Y2Sc2InN5 [C2] | AM05 | ΔE relative to the Imm2 configuration: -5.674 meV per atom